We ran DFT (PBE) on YFeB4 (Pbam) and found that its magnetic moment per formula unit is 0.00 μB.
We ran r²SCAN+U on CsAgCoF$_6$ (cesium silver cobalt fluoride) (P-1) and found that its total spin moment is 0.00 μB per formula unit.
We ran DFT (PBEsol) on Mn$_8$Ga$_3$Ge (manganese gallium germanide) (Amm2) (remark: another spin order may be lower) and found that its magnetic moment is 13.66 μB/formula unit.
When Ba$_2$SnMo$_2$N$_4$ (barium tin molybdenum nitride) (Cmcm) is calculated with r2SCAN meta-GGA (remark: the magnetic order is undecided), the net magnetic moment is 1.21 μB per formula unit.
We ran r2SCAN meta-GGA on Co$_5$B$_2$As (I4/mcm) and found that its net moment per formula unit is 5.95 μB.
We ran r2SCAN meta-GGA on LiAg$_2$VO$_4$ (lithium silver vanadium oxide) (P-1) and found that its net magnetic moment is 0.00 μB per formula unit.
We ran HSE06 hybrid DFT on IrTaO$_4$ (iridium tantalum oxide) (I4$_1$md) and found that its total magnetic moment is 0.00 μB/formula unit.
We ran r²SCAN+rVV10 on SrGa$_2$Br$_6$ (strontium gallium bromide) (R3) and found that its total magnetic moment is 0.00 μB/formula unit.
We ran r2SCAN meta-GGA on Ta$_3$Co$_3$C (tantalum cobalt carbide) (Fd-3m) and found that its total magnetic moment is 4.29 μB per formula unit.
We ran HSE06 hybrid DFT on MnRuNiGa intermetallic (I-4m2) (remark: another spin order may be lower) and found that its total magnetic moment is 4.44 μB per formula unit.
We ran r²SCAN+U on CuTa$_{16}$Mo$_7$O$_{48}$ (copper tantalum molybdenum oxide) (P1) (remark: the magnetic order is undecided) and found that its total magnetic moment is 9.00 μB per formula unit.
We ran DFT (PBE) on NaAgSn$_2$Te$_3$ (sodium silver tin telluride) (R3m) and found that its magnetic moment per formula unit is 0.00 μB.
When P$_3$N$_5$H$_4$Br$_6$ (Cm) is calculated with r²SCAN+D4, the magnetic moment is 0.00 μB/formula unit.
We ran DFT (PBEsol) on Ca3FeRuO8 (R3m) (remark: another spin order may be lower) and found that its magnetic moment is 3.99 μB per formula unit.
When Sc$_3$CuIn$_2$ intermetallic (P4/mmm) is calculated with DFT (PBEsol), the magnetic moment per formula unit is 0.18 μB.
We ran r2SCAN meta-GGA on LaYSn intermetallic (I4/mmm) and found that its total magnetic moment per formula unit is 1.06 μB.
When cubic strontium nickel molybdate is calculated with LDA+U (remark: other calculations of this phase find no net moment), the total magnetic moment is 2.0 μB per formula unit.
We ran r²SCAN+U on Ni$_2$(O$_3$)(SO$_4$) (Pmn2$_1$) and found that its magnetic moment is 0.00 μB/formula unit.
We ran r²SCAN+rVV10 on Cu$_3$SnO$_5$ (copper tin oxide) (Cm) and found that its magnetic moment is 0.00 μB/formula unit.
We ran HSE06 hybrid DFT on YRu$_2$Li$_3$ intermetallic (P6/mmm) (remark: another spin order may be lower) and found that its total spin moment per formula unit is 1.34 μB.
We ran HSE06 hybrid DFT on Y$_2$O$_2$(O$_2$) (C2/m) and found that its total magnetic moment per formula unit is 0.00 μ_B.
We ran r²SCAN+U on CuZnF$_5$ (copper zinc fluoride) (P2$_1$/c) and found that its total magnetic moment is 0.00 μB per formula unit.
When Ti$_3$V$_2$Ir$_2$Ge (titanium vanadium iridium germanide) (P-4m2) is calculated with DFT (PBE), the magnetic moment is 3.91 μB per formula unit.
We ran LDA (VWN) on MgGdAg (P-62m) (remark: not the ground state) and found that its total magnetic moment per formula unit is 7.26 μB.